Calculated properties

Calculations on La2MnCo3P4 in #115 (on the lattice of La2MnIr3P4) with HISS yield a near-Fermi-level density of states (DOS, window half-width ≈ 0.2 eV) of 0.199 states/eV per atom, a DOS spin polarization near EF of -18.54 % and a largest atomic spin magnetic moment of 4.388 Bohr magnetons.